First-principles data

compound, space group, method, rigidity modulus [GPa], Young's modulus E [GPa], Poisson's coefficient ν, calculated density [g/cm^3], bulk modulus [GPa], universal anisotropy factor A_U
monoclinic Mo2As3, C2/m, DFT-r2SCAN, 75.9, 189, 0.25, 7.93, 122, 1.5